Task: estimate the r²SCAN result for SrAu4Ga [Cmcm].
Answer: product of resistivity and electron mean free path along the least favourable axis 25.1 ×10⁻¹⁶ Ω m²

Q: What does r²SCAN give for Ti$_{6}$TaIn [R$\bar{3}$m, No. 166]?
A: The μ_Ta is -0.50 μB and the μ_In is -0.08 μB.

Q: What does HSE06 give for Cs2SnI2Cl4 [I4/mmm]?
A: The calculated VBM–CBM gap is 2.2 eV.

Q: What does r²SCAN give for the random-alloy phase of Sr$_{0.5}$Ba$_{1.5}$SiO$_{4}$ [Pnma, No. 62]?
A: The alloy formation energy relative to the end members is 8.2 meV atom⁻¹, the solid-solution interaction parameter W is 0.153 eV per shared site, the ρ$_{calc}$ is 5.22 g/cm^3 and the relative volume of mixing ΔV$_{mix}$/V$_{Vegard}$ is 0.5 %.

Task: estimate the GW (G₀W₀@HSE06) result for C$_{18}$H$_{14}$O$_{2}$Se$_{2}$ [P$\bar{1}$, No. 2] ((010)-plane biaxial strain: +1.5%).
Answer: calculated direct band gap 2.642 eV

Q: What does PET-OMAD-S (machine-learned potential) give for MoPt3Cu2 [P4/mmm] (-1% biaxial strain in the (001) plane)?
A: The cell volume per atom is 14 Å^3/atom.

Q: What does r²SCAN give for V$_{6}$Mo$_{5}$Ir [Immm, No. 71]?
A: The imaginary part of the dielectric constant due to interband transitions at 0.5 eV is 104, the imaginary part of the dielectric constant due to interband transitions at 0.75 eV is 52, the imaginary part of the dielectric constant due to interband transitions at 1 eV is 47, the imaginary part of the dielectric constant due to interband transitions at 1.25 eV is 41, the imaginary part of the dielectric constant due to interband transitions at 1.5 eV is 34 and the imaginary part of the dielectric constant due to interband transitions at 2 eV is 30.

Task: estimate the r²SCAN result for V$_{4}$MnRu$_{5}$ [P4/mmm, No. 123].
Answer: mean imaginary part of the interband dielectric function from 800 to 2500 nm 45

Task: estimate the r2SCAN+rVV10 result for ZrNbO4 [C2/m].
Answer: shear modulus μ 49 GPa and Young modulus 135 GPa

Q: What does HSE06 with spin–orbit coupling give for Ga$_{2}$SeS$_{2}$ [Imm2, No. 44]?
A: The intrinsic σ/τ at 900 K is 0.00021 ×10¹⁸ per Ω m s.

Task: estimate the r2SCAN+rVV10 shifted to the HSE06 gap result for LiAg$_{2}$Br$_{3}$ [Cc, No. 9].
Answer: RI (long-wavelength limit) 1.87, high-frequency dielectric constant 3.50, refractive index n (λ = 589 nm) 1.92, Δn (long-wavelength limit) 0.017, birefringence Δn at 589 nm 0.020 and Abbe value 21

Q: What does r2SCAN shifted to the HSE06 gap with spin–orbit coupling give for Bi$_{2}$O$_{2}$ICl [P4mm, No. 99]?
A: The refractive index at 589 nm (E ⊥ c) is 2.93 and the c-axis refractive index at 589 nm is 2.64.

Task: estimate the r²SCAN result for 3C-Ag.
Answer: C$_{11}$ 124 GPa, C$_{12}$ 92.7 GPa and C$_{44}$ 44.7 GPa
When it is measured, the C11 is 119 GPa (single crystal), the C12 is 93.4 GPa (A1, single crystal, 298 K, adiabatic) and the C44 is 46.1 GPa (single crystal).

Task: estimate the r2SCAN+U result for NaMgFe(SO$_{4}$)$_{3}$ [R$\bar{3}$, No. 148].
Answer: energy above the convex hull 0.0 meV atom⁻¹ and ρ$_{calc}$ 2.81 g/cm^3

Q: What does r2SCAN+rVV10 give for the random-alloy phase of CuAl$_{0.25}$In$_{0.75}$Te$_{2}$ [I$\bar{4}$2d, No. 122]?
A: The cell volume per atom is 29 Å^3/atom.

Task: estimate the r²SCAN result for Zr$_{2}$Pt$_{2}$Ga [C2/c, No. 15].
Answer: shortest Pt–Ga distance 2.61 Å and shortest Zr–Pt distance 2.78 Å

Q: What does r²SCAN give for MgCo$_{2}$RuC [P4/mmm, No. 123] (remark: metallic, and in good metals electrons carry most of the heat)?
A: The B/G is 2.31, the P-wave velocity V$_{P}$ is 6.27 km s⁻¹, the shear wave velocity is 3.28 km s⁻¹, the average sound velocity is 3.67 km s⁻¹, the Debye temperature is 482 K and the minimal lattice thermal conductivity (k$_{min}$) is 1.4 W/(m·K).

Q: What does r2SCAN+rVV10 give for Sr$_{2}$PdPt$_{3}$Bi$_{4}$ [P$\bar{4}$m2, No. 115]?
A: The product of resistivity and electron mean free path along the least favourable axis is 46.1 ×10⁻¹⁶ Ω m².

Task: estimate the HSE06 result for Zn$_{2}$P$_{2}$S$_{6}$ [P$\bar{1}$, No. 2].
Answer: calculated VBM–CBM gap 3.8 eV
In the lab, Zn2P2S6 (C2/m) shows an optical gap of 3.4 eV.

Task: estimate the PBEsol result for the (21$\bar{3}$0) face of LaPd$_{2}$Cd$_{3}$ [P6/mmm, No. 191].
Answer: surface energy γ 1.0 J/m2

Task: estimate the r²SCAN result for Ti$_{6}$ZnAs$_{2}$ [P$\bar{6}$2m, No. 189].
Answer: volume-specific absorption cross-section σ$_{abs}$/V of a small sphere in H₂O (400–700 nm) 15 μm²/μm³ and volume-specific absorption cross-section σ$_{abs}$/V of a small sphere in H₂O (700–1350 nm) 4.2 μm²/μm³

Q: What does r²SCAN give for Sr$_{2}$PdZnAl$_{6}$ [R$\bar{3}$, No. 148]?
A: The Sr 4d contribution to N(E$_{F}$) in states per eV per Sr atom is 0.23, the Pd 4d contribution to N(E$_{F}$) in states per eV per Pd atom is 0.061, the Zn 3d contribution to N(E$_{F}$) in states per eV per Zn atom is 0.012 and the Al 3p contribution to N(E$_{F}$) in states per eV per Al atom is 0.17.

Q: What does r²SCAN give for YGaAl$_{4}$ [Immm, No. 71]?
A: The shortest Al–Al distance is 2.66 Å and the shortest Y–Ga distance is 2.99 Å.

Task: estimate the r²SCAN result for YRhAl [Pnma].
Answer: intrinsic resistivity at 300 K 45 μΩ-cm

Q: What does r2SCAN+U give for Rb2PuI2Br4 [C2/m]?
A: The absolute value of the spin moment μ$_{S}$ at the Pu site (SOC included) is 3.88 μB.

Q: What does PET-MAD-S 1.6 (machine-learned potential) give for K$_{2}$Li$_{4}$PSb [Pmm2, No. 25] (remark: without LO-TO splitting)?
A: The highest Γ-point phonon frequency is 446 cm^-1.

Task: estimate the r²SCAN result for CaLa2Ga6 [P6/mmm].
Answer: n(La 5d) per atom summed over filled states 2.0, mean energy of the filled lanthanum 5d states measured from the Fermi level -1.83 eV, n(La 4f) per atom summed over filled states 0.1, mean energy of the filled lanthanum 4f states measured from the Fermi level -1.51 eV, n(Ga 4s) per atom summed over filled states 1.0 and mean energy of the filled gallium 4s states measured from the Fermi level -6.69 eV

Task: estimate the r²SCAN result for NdTaO$_{4}$ [P2/c, No. 13].
Answer: maximum phonon frequency 827 cm^-1, highest zone-centre LO frequency 827 cm^-1, mean phonon frequency 354 cm^-1, equivalent Debye temperature for the first phonon frequency moment 679 K, width of the widest forbidden frequency range between phonon bands 0 cm^-1 and zero-point vibrational energy 65.8 meV atom⁻¹

Q: What does r²SCAN give for Na$_{3}$Hg$_{2}$F$_{8}$ [C2/m, No. 12]?
A: The calculated band gap of the insulating spin channel is 3.40 eV.

Q: What does optB88-vdW+SOC give for Ta$_{3}$Mn$_{2}$Fe [P4/mmm, No. 123]?
A: The average DOS within approximately ±0.2 eV of the Fermi level is 0.574 states/eV per atom, the maximum local spin moment is 0.807 μB and the magnitude of the largest atomic orbital magnetic moment is 0.031 μB.

Q: What does r²SCAN give for CrIrBe$_{4}$ [F$\bar{4}$3m, No. 216]?
A: The Cr 3d contribution to N(E$_{F}$) in states per eV per Cr atom is 0.43 and the Ir 5d contribution to N(E$_{F}$) in states per eV per Ir atom is 0.23.

Task: estimate the r²SCAN result for TiNi6Zn3 [P21/m].
Answer: product of resistivity and electron mean free path along the least favourable axis 31.2 ×10⁻¹⁶ Ω m²